DFT results

r2SCAN+rVV10 predicts that cubic cesium lithium molybdate has a cell volume V (28 atoms) of 585.5 Å³.
r²SCAN predicts that Hf4C3O2 in P-3m1 has a cell volume V of 119.0 Å³, a number of formula units Z of 1 and a volume per atom of 13.22 Å³.
MACE-MPA-0 (machine-learned potential) gives LaPtGaSi in Cmcm a cell volume V (Z = 4) of 334.3 Å³.
r²SCAN gives Co$_2$VSi$_2$ in I4/mmm, No. 139 a cell volume V of 121.2 Å³, a number of atoms in the cell of 10 and a volume per atom of 12.12 Å³.
PET-OMat-S (machine-learned potential) gives InPS$_4$ in I-4, No. 82 a cell volume V of 315.7 Å³ and a number of formula units Z of 2.
r²SCAN predicts that NaLi4F5 in C2/m has a cell volume V (20 atoms) of 177.0 Å³.
r2SCAN+U+rVV10 predicts that InCrF4 in C2/m has a cell volume V of 383.5 Å³ and a number of formula units Z of 4.
MACE-MPA-0 (machine-learned potential) predicts that K3NaS2O8 in P-3m1 has a cell volume V of 218.6 Å³, a number of formula units Z of 1 and a volume per atom of 15.61 Å³.
r²SCAN gives La3Nb2P2N4 in I4/mmm a cell volume V of 382.6 Å³, a number of formula units Z of 2 and a volume per atom of 17.39 Å³.
r²SCAN gives Cu4Ge2Te3Se3 in P1 a cell volume V of 288.9 Å³, a number of formula units Z of 1 and a volume per atom of 24.08 Å³.
PBEsol predicts that VFe2S4 in Pm has a cell volume V of 210.2 Å³, a number of atoms in the cell of 14 and a volume per atom of 15.01 Å³.
r2SCAN+rVV10 gives GaScO$_3$ in Cm, No. 8 a cell volume V (20 atoms) of 232.2 Å³ and a volume per atom of 11.61 Å³.
PBEsol predicts that Fe2PtCo in Pmmm has a cell volume V of 48.74 Å³ and a number of atoms in the cell of 4.
r²SCAN gives KNaSe in P4/nmm, No. 129 a cell volume V (Z = 2) of 173.1 Å³.
r²SCAN predicts that Sr$_2$Au$_4$GeSi$_3$ in P-4m2, No. 115 has a cell volume V of 203.6 Å³, a number of formula units Z of 1 and a volume per atom of 20.36 Å³.
LAK predicts that rock salt cadmium telluride in Fm-3m, No. 225 has a cell volume V (Z = 4) of 242.7 Å³.
r²SCAN predicts that SrCaPd2Al6 in Amm2 has a cell volume V (20 atoms) of 405.6 Å³ and a volume per atom of 20.28 Å³.
PBEsol gives YNiSe$_3$ in Pnma, No. 62 a cell volume V of 387.1 Å³, a number of atoms in the cell of 20 and a volume per atom of 19.36 Å³.
r²SCAN gives Be$_4$IBrF$_6$ in Cm, No. 8 a cell volume V (24 atoms) of 416.2 Å³.
PBE predicts that Ge$_3$ZnO$_4$ in Cmmm, No. 65 has a cell volume V (16 atoms) of 201.7 Å³.
r²SCAN predicts that Sr$_4$Ag$_3$Zn in Pmm2, No. 25 has a cell volume V of 253.1 Å³ and a number of formula units Z of 1.
LDA gives Pb$_5$Si$_3$ in Amm2, No. 38 a cell volume V (16 atoms) of 474.0 Å³.
PET-OMat-S (machine-learned potential) predicts that Mg$_3$Cd$_3$S$_5$Se in P3m1, No. 156 has a cell volume V (Z = 1) of 302.6 Å³.
LDA predicts that WTa2 in P-3m1 has a cell volume V (3 atoms) of 49.47 Å³.